Calculated properties

AgCo2GaTe4 (I-42m) by N12 (remark: not the ground state; doubtful) => unit cell volume (16 atoms) 410.1 Å³
WAl2 (Fm-3m) by revPBE => unit cell volume (Z = 4) 231.6 Å³
SiCl3At (Pmn21) by rev-vdW-DF2 => unit cell volume (10 atoms) 336.8 Å³
Sn2Pb7Si (R3m) by MACE-MPA-0 (machine-learned potential) => unit cell volume (hexagonal axes, Z = 3) 1152 Å³